First-principles data

According to r2SCAN, Ti3SiC2 (P63/mmc) has an ω$_p$ of 4.35 eV, an rms band velocity at the Fermi level of 4.87 ×10⁵ m/s, a ρ·λ of 15.1 ×10⁻¹⁶ Ω m², a minimum plasma frequency of 4.22 eV, a largest intraband plasma frequency of 4.42 eV and a ρ$_{0λ}$ along the best axis of 14.4 ×10⁻¹⁶ Ω m².
At the r2SCAN level, Ag1 Hg1 La1 (No. 187) shows an ω$_p$ of 4.16 eV, an rms band velocity at the Fermi level of 6.01 ×10⁵ m/s, a ρ·λ of 18.3 ×10⁻¹⁶ Ω m², a minimum plasma frequency of 3.72 eV, a largest intraband plasma frequency of 4.37 eV and a ρ$_{0λ}$ along the best axis of 17.0 ×10⁻¹⁶ Ω m².
At the r2SCAN level, Rh1 Ta2 V1 (No. 40) shows an ω$_p$ of 3.51 eV, an rms band velocity at the Fermi level of 4.08 ×10⁵ m/s, a ρ·λ of 16.9 ×10⁻¹⁶ Ω m², a minimum plasma frequency of 3.48 eV, a largest intraband plasma frequency of 3.56 eV and a ρ$_{0λ}$ along the best axis of 16.3 ×10⁻¹⁶ Ω m².
According to r2SCAN, Ga1 Ir1 V6 (No. 38) has an ω$_p$ of 2.53 eV, an rms band velocity at the Fermi level of 3.05 ×10⁵ m/s, a ρ·λ of 26.3 ×10⁻¹⁶ Ω m², a minimum plasma frequency of 2.01 eV, a largest intraband plasma frequency of 2.81 eV and a ρ$_{0λ}$ along the best axis of 21.7 ×10⁻¹⁶ Ω m².
At the r²SCAN+rVV10 level, Cs2 Pu1 S4 Th1 (No. 10) shows an ω$_p$ of 0.95 eV, an rms band velocity at the Fermi level of 1.64 ×10⁵ m/s, a ρ·λ of 109 ×10⁻¹⁶ Ω m², a minimum plasma frequency of 0.45 eV, a largest intraband plasma frequency of 1.16 eV and a ρ$_{0λ}$ along the best axis of 73.1 ×10⁻¹⁶ Ω m².
At the r2SCAN level, Ga3 Mo1 Ru4 (No. 139) shows an ω$_p$ of 3.78 eV, an rms band velocity at the Fermi level of 5.35 ×10⁵ m/s, a ρ·λ of 19.6 ×10⁻¹⁶ Ω m², a minimum plasma frequency of 2.97 eV, a largest intraband plasma frequency of 4.13 eV and a ρ$_{0λ}$ along the best axis of 17.4 ×10⁻¹⁶ Ω m².
At the r2SCAN level, Bi1 C1 Ti2 (No. 194) shows an ω$_p$ of 4.99 eV, an rms band velocity at the Fermi level of 4.37 ×10⁵ m/s, a ρ·λ of 10.6 ×10⁻¹⁶ Ω m², a minimum plasma frequency of 2.66 eV, a largest intraband plasma frequency of 5.81 eV and a ρ$_{0λ}$ along the best axis of 7.77 ×10⁻¹⁶ Ω m².
At the r2SCAN level, YbCmO$_4$ (No. 166) shows an ω$_p$ of 1.85 eV, an rms band velocity at the Fermi level of 1.54 ×10⁵ m/s, a ρ·λ of 24.0 ×10⁻¹⁶ Ω m², a minimum plasma frequency of 1.37 eV, a largest intraband plasma frequency of 2.05 eV and a ρ$_{0λ}$ along the best axis of 19.8 ×10⁻¹⁶ Ω m².
At the r2SCAN level, Hf2 Mn1 Zn6 (No. 164) shows an ω$_p$ of 2.74 eV, an rms band velocity at the Fermi level of 2.96 ×10⁵ m/s, a ρ·λ of 21.5 ×10⁻¹⁶ Ω m², a minimum plasma frequency of 2.39 eV, a largest intraband plasma frequency of 2.90 eV and a ρ$_{0λ}$ along the best axis of 19.9 ×10⁻¹⁶ Ω m².
According to r2SCAN, Ba1 Bi1 Mg1 O6 Sr1 (No. 216) has an ω$_p$ of 1.52 eV, an rms band velocity at the Fermi level of 1.46 ×10⁵ m/s, a ρ·λ of 35.9 ×10⁻¹⁶ Ω m² and a transport spin polarisation of -100 %.
According to r2SCAN, Ni1 Pt2 Sn8 (No. 2) has an ω$_p$ of 4.30 eV, an rms band velocity at the Fermi level of 6.79 ×10⁵ m/s, a ρ·λ of 19.4 ×10⁻¹⁶ Ω m², a minimum plasma frequency of 3.44 eV, a largest intraband plasma frequency of 5.21 eV and a ρ$_{0λ}$ along the best axis of 13.8 ×10⁻¹⁶ Ω m².
At the r2SCAN level, C1 Fe3 Ti1 (No. 221) shows an ω$_p$ of 2.98 eV, an rms band velocity at the Fermi level of 2.90 ×10⁵ m/s, a ρ·λ of 17.5 ×10⁻¹⁶ Ω m² and a transport spin polarisation of -8 %.
According to r2SCAN, Al1 Ga4 Hf1 (No. 11) has an ω$_p$ of 4.44 eV, an rms band velocity at the Fermi level of 6.72 ×10⁵ m/s, a ρ·λ of 17.9 ×10⁻¹⁶ Ω m², a minimum plasma frequency of 3.73 eV, a largest intraband plasma frequency of 5.23 eV and a ρ$_{0λ}$ along the best axis of 14.1 ×10⁻¹⁶ Ω m².
According to r2SCAN, LaRh2Pt (R-3m) has an ω$_p$ of 3.02 eV, an rms band velocity at the Fermi level of 3.71 ×10⁵ m/s, a ρ·λ of 20.9 ×10⁻¹⁶ Ω m², a minimum plasma frequency of 2.71 eV, a largest intraband plasma frequency of 3.16 eV and a ρ$_{0λ}$ along the best axis of 19.8 ×10⁻¹⁶ Ω m².
At the r2SCAN level, C14 Laves phase KAu$_2$ (No. 194) shows an ω$_p$ of 4.87 eV, an rms band velocity at the Fermi level of 9.62 ×10⁵ m/s, a ρ·λ of 20.3 ×10⁻¹⁶ Ω m², a minimum plasma frequency of 4.84 eV, a largest intraband plasma frequency of 4.93 eV and a ρ$_{0λ}$ along the best axis of 20.0 ×10⁻¹⁶ Ω m².
According to r2SCAN, Mg1 Pt2 (No. 62) has an ω$_p$ of 3.66 eV, an rms band velocity at the Fermi level of 4.27 ×10⁵ m/s, a ρ·λ of 17.8 ×10⁻¹⁶ Ω m², a minimum plasma frequency of 3.53 eV, a largest intraband plasma frequency of 3.84 eV and a ρ$_{0λ}$ along the best axis of 16.0 ×10⁻¹⁶ Ω m².
At the r2SCAN level, Si7 Zr10 (No. 162) shows an ω$_p$ of 2.47 eV, an rms band velocity at the Fermi level of 3.22 ×10⁵ m/s, a ρ·λ of 27.6 ×10⁻¹⁶ Ω m², a minimum plasma frequency of 1.78 eV, a largest intraband plasma frequency of 3.45 eV and a ρ$_{0λ}$ along the best axis of 15.3 ×10⁻¹⁶ Ω m².
According to r2SCAN, Ca3 Nb1 O6 (No. 14) has an ω$_p$ of 0.63 eV, an rms band velocity at the Fermi level of 0.98 ×10⁵ m/s, a ρ·λ of 133 ×10⁻¹⁶ Ω m², a minimum plasma frequency of 0.50 eV, a largest intraband plasma frequency of 0.82 eV and a ρ$_{0λ}$ along the best axis of 85.0 ×10⁻¹⁶ Ω m².
At the r2SCAN level, PaTcSiH2 (Cmcm) shows an ω$_p$ of 2.23 eV, an rms band velocity at the Fermi level of 2.00 ×10⁵ m/s, a ρ·λ of 22.4 ×10⁻¹⁶ Ω m², a minimum plasma frequency of 1.84 eV, a largest intraband plasma frequency of 2.47 eV and a ρ$_{0λ}$ along the best axis of 18.3 ×10⁻¹⁶ Ω m².
According to r2SCAN, La5 O7 Se6 V3 (No. 59) has an ω$_p$ of 0.40 eV, an rms band velocity at the Fermi level of 0.54 ×10⁵ m/s, a ρ·λ of 181 ×10⁻¹⁶ Ω m², a minimum plasma frequency of 0.17 eV, a largest intraband plasma frequency of 0.63 eV and a ρ$_{0λ}$ along the best axis of 75.2 ×10⁻¹⁶ Ω m².
According to r2SCAN, Co2 Pt1 Si2 (No. 127) has an ω$_p$ of 3.52 eV, an rms band velocity at the Fermi level of 3.56 ×10⁵ m/s, a ρ·λ of 14.9 ×10⁻¹⁶ Ω m², a minimum plasma frequency of 2.90 eV, a largest intraband plasma frequency of 4.50 eV and a ρ$_{0λ}$ along the best axis of 8.86 ×10⁻¹⁶ Ω m².
At the r2SCAN level, ZrPt (Pm-3m) shows an ω$_p$ of 6.93 eV, an rms band velocity at the Fermi level of 6.07 ×10⁵ m/s and a ρ·λ of 6.45 ×10⁻¹⁶ Ω m².
According to r2SCAN, La6 Pd1 Zn1 (No. 139) has an ω$_p$ of 2.89 eV, an rms band velocity at the Fermi level of 3.22 ×10⁵ m/s, a ρ·λ of 20.5 ×10⁻¹⁶ Ω m², a minimum plasma frequency of 1.19 eV, a largest intraband plasma frequency of 3.43 eV and a ρ$_{0λ}$ along the best axis of 14.8 ×10⁻¹⁶ Ω m².
At the r2SCAN level, C2 Si1 Sn1 Ti4 (No. 187) shows an ω$_p$ of 4.27 eV, an rms band velocity at the Fermi level of 4.83 ×10⁵ m/s, a ρ·λ of 14.1 ×10⁻¹⁶ Ω m², a minimum plasma frequency of 3.10 eV, a largest intraband plasma frequency of 4.74 eV and a ρ$_{0λ}$ along the best axis of 11.3 ×10⁻¹⁶ Ω m².